crystal; space group; system; method; remark; result
monoclinic zirconia; P21/c; lanthanum atom occupying a zirconium lattice site complexed with a chlorine atom occupying an oxygen lattice site; HSE06; "the host may rearrange around Cl_O(+3); the host may rearrange around La_Zr(+1)"; binding energy (energy cost of separating the pair) for Cl(O) (q = +3) + La(Zr) (q = +1) → (Cl(O)-La(Zr)) (q = +4) 0.90 eV
periclase (magnesium oxide); -; sodium atom occupying a magnesium lattice site complexed with a fluorine atom occupying an oxygen lattice site; HSE06; -; binding energy (energy cost of separating the pair) for F(O) (q = +1) + Na(Mg) (q = -1) → (F(O)-Na(Mg)) (q = 0) 0.78 eV
hexagonal boron nitride; -; carbon atom occupying a boron lattice site complexed with a carbon atom occupying a boron lattice site; HSE06; -; "binding energy (energy cost of separating the pair) for E_F at the VBM -1.48 eV; binding energy (energy cost of separating the pair) for E_F at midgap -0.78 eV; binding energy (energy cost of separating the pair) for E_F at the CBM -0.12 eV; binding energy (energy cost of separating the pair) for neutral pair from neutral constituents -0.09 eV"
ordered Hf0.5Zr0.5O2; Pc; strontium atom occupying a hafnium lattice site complexed with a magnesium atom occupying a hafnium lattice site, modeled as an ordered alloy; HSE06; the host may rearrange around Mg_Hf(0); binding energy (energy cost of separating the pair) for Mg(Hf) (q = 0) + Sr(Hf) (q = 0) → (Mg(Hf)-Sr(Hf)) (q = 0) 1.35 eV
β-Si3N4; P63/m; Hf on Si's site next to O on N's site; HSE06; -; "binding energy (energy cost of separating the pair) for E_F at the VBM 0.71 eV; binding energy (energy cost of separating the pair) for E_F at midgap 0.71 eV"
bixbyite In2O3; Ia-3; C on O's site next to Ga on In's site; HSE06; -; binding energy (energy cost of separating the pair) for C(O) (q = +2) + Ga(In) (q = 0) → (C(O)-Ga(In)) (q = +2) 1.16 eV
diamond cubic Si; Fd-3m; Te on Si's site next to Te on Si's site; HSE06; -; "binding energy (energy cost of separating the pair) for E_F at the VBM -0.41 eV; binding energy (energy cost of separating the pair) for E_F at midgap 0.73 eV; binding energy (energy cost of separating the pair) for E_F at the CBM 1.19 eV; binding energy (energy cost of separating the pair) for neutral pair from neutral constituents 1.19 eV"
4H-silicon carbide; P63mc; silicon vacancy defect complexed with an aluminum atom occupying a silicon lattice site; HSE06; "Al_Si–v_Si(0) can rearrange into a lower defect; Al_Si–v_Si can rearrange into a lower defect; v_Si can rearrange into a lower defect"; binding energy (energy cost of separating the pair) for Al(Si) (q = 0) + Vac(Si) (q = 0) → (Al(Si)-Vac(Si)) (q = 0) 0.35 eV
θ-Al2O3; C2/m; vacancy of O next to interstitial H; r2SCAN; the atom fills the vacancy; binding energy (energy cost of separating the pair) for Vac(O) (q = 0) + H(i) (q = +1) → (Vac(O)-H(i)) (q = +1) 2.35 eV
monoclinic hafnium oxide; P21/c; sulfur atom occupying an oxygen lattice site complexed with a niobium atom occupying a hafnium lattice site; HSE06; "Nb_Hf–S_O(+7) may not be converged; the host may rearrange around S_O(+6); S_O(+6) may not be converged; a level of Nb_Hf–S_O may be missing"; binding energy (energy cost of separating the pair) for Nb(Hf) (q = +1) + S(O) (q = +6) → (Nb(Hf)-S(O)) (q = +7) -1.40 eV
β-gallium oxide; -; sulfur atom occupying an oxygen lattice site complexed with a sulfur atom occupying an oxygen lattice site; HSE06; -; "binding energy (energy cost of separating the pair) for E_F at midgap 0.00 eV; binding energy (energy cost of separating the pair) for E_F at the CBM -0.04 eV; binding energy (energy cost of separating the pair) for neutral pair from neutral constituents -0.04 eV"
wurtzite gallium nitride; P63mc; magnesium atom occupying a gallium lattice site complexed with a beryllium atom occupying a gallium lattice site; HSE06; -; "binding energy (energy cost of separating the pair) for E_F at midgap -0.45 eV; binding energy (energy cost of separating the pair) for E_F at the CBM -0.45 eV; binding energy (energy cost of separating the pair) for neutral pair from neutral constituents 0.25 eV"
zinc telluride (ZnTe); F-43m; hydrogen interstitial defect complexed with a zinc vacancy defect; r2SCAN; -; binding energy (energy cost of separating the pair) for Vac(Zn) (q = -2) + H(i) (q = +1) → (Vac(Zn)-H(i)) (q = -1) 1.39 eV
C; Fd-3m; Mg on C's site next to a vacancy of C; HSE06; Mg_C–v_C(-3) may not be converged; binding energy (energy cost of separating the pair) for Mg(C) (q = -2) + Vac(C) (q = -1) → (Mg(C)-Vac(C)) (q = -3) 6.50 eV
2H-aluminum nitride; -; beryllium atom occupying an aluminum lattice site complexed with a boron atom occupying an aluminum lattice site; PBE0; the host may rearrange around B_Al–Be_Al(+1); binding energy (energy cost of separating the pair) for B(Al) (q = +1) + Be(Al) (q = 0) → (B(Al)-Be(Al)) (q = +1) 0.22 eV
anatase TiO2; I41/amd; N on O's site next to N on O's site; r2SCAN; "N_O–N_O(+8) has rearranged away from the named sites; N_O–N_O(+8) may not be converged; a level of N_O–N_O may be missing"; binding energy (energy cost of separating the pair) for N(O) (q = +4) + N(O) (q = +4) → (N(O)-N(O)) (q = +8) -0.05 eV
IGZO (InGaZnO4); P2/m; magnesium atom occupying a zinc lattice site complexed with a lithium atom occupying a zinc lattice site, modeled as an ordered alloy; HSE06; -; "binding energy (energy cost of separating the pair) for Li(Zn) (q = +1) + Mg(Zn) (q = 0) → (Li(Zn)-Mg(Zn)) (q = +1) 0.11 eV; binding energy (energy cost of separating the pair) for Li(Zn) (q = 0) + Mg(Zn) (q = 0) → (Li(Zn)-Mg(Zn)) (q = 0) 0.02 eV; binding energy (energy cost of separating the pair) for Li(Zn) (q = -1) + Mg(Zn) (q = 0) → (Li(Zn)-Mg(Zn)) (q = -1) 0.03 eV"
zinc-blende SiGe; F-43m; As on Si's site next to P on Si's site, an ordered alloy; HSE06; "As_Si–P_Si can rearrange into a lower defect; P_Si(+1) can rearrange into a lower defect"; "binding energy (energy cost of separating the pair) for E_F at the VBM -0.28 eV; binding energy (energy cost of separating the pair) for E_F at midgap -0.28 eV"
low quartz (silica); -; arsenic atom occupying a silicon lattice site complexed with an arsenic atom occupying a silicon lattice site; HSE06; -; binding energy (energy cost of separating the pair) for As(Si) (q = +1) + As(Si) (q = +1) → (As(Si)-As(Si)) (q = +2) -1.12 eV
Si2N2O; Cmc21; F on O's site next to a vacancy of Si; PBE0; "the host may rearrange around F_O–v_Si(+1); v_Si can rearrange into a lower defect"; binding energy (energy cost of separating the pair) for F(O) (q = +1) + Vac(Si) (q = 0) → (F(O)-Vac(Si)) (q = +1) 3.47 eV
hexagonal La2O3; P-3m1; Ge on La's site next to Ge on La's site; HSE06; the host may rearrange around Ge_La–Ge_La(+3); binding energy (energy cost of separating the pair) for Fermi level at the host's own trapped hole's level 0.24 eV
wurtzite beryllium oxide; P63mc; beryllium vacancy defect complexed with a boron atom occupying a beryllium lattice site; PBE0; "some electrons of B_Be–v_Be(-5) may be the host's own; B_Be–v_Be(-5) may not be converged"; binding energy (energy cost of separating the pair) for B(Be) (q = -3) + Vac(Be) (q = -2) → (B(Be)-Vac(Be)) (q = -5) -1.96 eV
C-type scandium oxide; -; zirconium atom occupying a scandium lattice site complexed with a magnesium atom occupying a scandium lattice site; HSE06; the host may rearrange around Mg_Sc(+1); binding energy (energy cost of separating the pair) for Fermi level at the host's own trapped hole's level -0.22 eV
zirconium silicate (ZrSiO4); I41/amd; yttrium atom occupying a zirconium lattice site complexed with a phosphorus atom occupying a silicon lattice site; HSE06; -; "binding energy (energy cost of separating the pair) for E_F at the VBM 0.16 eV; binding energy (energy cost of separating the pair) for E_F at midgap 0.45 eV; binding energy (energy cost of separating the pair) for neutral pair from neutral constituents 6.12 eV"
2H-WSe2; P63/mmc; O on Se's site next to P on Se's site; r2SCAN; -; "binding energy (energy cost of separating the pair) for O(Se) (q = 0) + P(Se) (q = 0) → (O(Se)-P(Se)) (q = 0) 0.01 eV; binding energy (energy cost of separating the pair) for O(Se) (q = 0) + P(Se) (q = -1) → (O(Se)-P(Se)) (q = -1) 0.04 eV"
rutile tin dioxide; -; hydrogen interstitial defect complexed with an antimony atom occupying a tin lattice site; PBE0; -; binding energy (energy cost of separating the pair) for Sb(Sn) (q = +1) + H(i) (q = +1) → (Sb(Sn)-H(i)) (q = +2) -0.36 eV
ZB gallium arsenide; -; arsenic antisite on the gallium site complexed with an arsenic antisite on the gallium site; HSE06; -; "binding energy (energy cost of separating the pair) for As(Ga) (q = +1) + As(Ga) (q = +2) → (As(Ga)-As(Ga)) (q = +3) -0.39 eV; binding energy (energy cost of separating the pair) for As(Ga) (q = +1) + As(Ga) (q = +1) → (As(Ga)-As(Ga)) (q = +2) 0.06 eV"